Within r2SCAN+rVV10 with HSE06 band edges, Co2MnSi (211) on a La2SiO5 (10-1) substrate (remark: this method failed a lab check: a barrier's change between two metals on one substrate) is found to have a Φ_Bn of 2.23 eV and a Φ_Bp of 4.01 eV. Cu (110) on a Rb2TeCl6 (111) substrate, fit 3 was studied in r2SCAN+rVV10 with HSE06 band edges (remark: this method failed a lab check: a barrier's change between two metals on one substrate), where its Φ_Bn equals 1.36 eV and its Φ_Bp equals 1.72 eV.